Calculated properties

| compound | symmetry | functional | average Bader volume of Tl [Å^3] | average Bader volume of N [Å^3] | average Bader volume of O [Å^3] |
|---|---|---|---|---|---|
| Tl(NO3)2 | P1, triclinic | r²SCAN | 23.8 | 5.7 | 15.4 |